Calculated properties

r2SCAN+rVV10 predicts that a V3B2(201) (P4/mbm)/AgInS2(110) (I-42d) junction (remark: this method failed a lab check: work of separation) has a work of separation W_sep of 2.42 J/m^2.

DFT-r2SCAN gives trigonal O6 Pt1 Sr1 Te1 in #149 a r.m.s. amplitude of thermal vibration of O along the c-axis at T = 298 K of 0.096 Å and an O RMS displacement ⊥ c at 298 K of 0.083 Å.

PET-OMat-S (machine-learned potential) gives tetragonal Cu1 Fe1 Pt6 in #123 a frequency of the lowest Γ-point optical mode (negative values denote imaginary frequencies) of 73.39 cm-1.

r2SCAN+rVV10 predicts that monoclinic C10H6N12O8 in #14 has a C–H nearest-neighbor distance of 1.08 Å, an O–N nearest-neighbor distance of 1.22 Å, a C–N nearest-neighbor distance of 1.29 Å, a C–O nearest-neighbor distance of 1.34 Å and a first-neighbor distance r(N–N) of 1.38 Å.